1. TeO2 (C2/c): HSE06+D3 unit cell volume (12 atoms) 192.6 Å³
2. Pt5Sn (P-1): GGA-PBEsol unit cell volume (Z = 1) 94.37 Å³
3. Al4Ni3Ru (P4/mmm): r²SCAN unit cell volume (Z = 1) 97.19 Å³, volume per atom 12.15 Å³
4. Bi6In12Sr (R-3): r2SCAN+rVV10 unit cell volume (hexagonal axes) 1690 Å³, number of atoms in the cell 57, volume per atom 29.65 Å³
5. NaMn(SeO4)2 (C2/m): r²SCAN unit cell volume 315.4 Å³, number of atoms in the cell 24
6. D022 TaAl3 (I4/mmm): EAM (force field) unit cell volume (Z = 2) 134.7 Å³
7. RhEr2Ge2 (C2/m): GGA-PBE unit cell volume 406.4 Å³, number of atoms in the cell 20, volume per atom 20.32 Å³
8. Hg3PbS2Te2 (R3m): r2SCAN+rVV10 unit cell volume (hexagonal axes) 770.2 Å³, number of atoms in the cell 24, volume per atom 32.09 Å³
9. Mg5SeS4 (I4/mmm): r2SCAN+rVV10 unit cell volume (20 atoms) 361.0 Å³, volume per atom 18.05 Å³
10. KVP2S7 (C2): r²SCAN unit cell volume (22 atoms) 533.7 Å³, volume per atom 24.26 Å³
11. orthorhombic perovskite GaLaO3: B3LYP unit cell volume (20 atoms) 244.2 Å³, volume per atom 12.21 Å³
12. LiCa7O16 (P1): r2SCAN0 unit cell volume 291.4 Å³, number of atoms in the cell 24
13. BiCu2Ag (Pmmn): N12 (remark: doubtful: it relaxed to a cell whose proportions differ from the given one's by over 8%) unit cell volume (Z = 2) 139.7 Å³
14. Cd4OSe3 (Pmn21): BEEF-vdW unit cell volume (Z = 2) 426.7 Å³
15. Pb5C4Ge (P3m1): GGA-PBEsol unit cell volume (10 atoms) 206.9 Å³
16. Cr2SrK2O8 (R-3m): GGA-PBEsol unit cell volume (hexagonal axes) 574.4 Å³, number of formula units Z 3, volume per atom 14.73 Å³